DFT results

With r2SCAN, we obtain for tetragonal Au1 Ir1 Zn2 [P4/mmm] a rigidity modulus of 66.2 GPa, an elastic modulus of 178 GPa, a Poisson's ratio of 0.34, a crystal density of 15 g/cc, a modulus of hydrostatic compression of 186 GPa and a universal anisotropy of 1.1.

Calculations on trigonal In2 Pt9 Ta1 [P$\bar{3}$m1] with r2SCAN yield a rigidity modulus of 88 GPa and an elastic modulus of 234 GPa.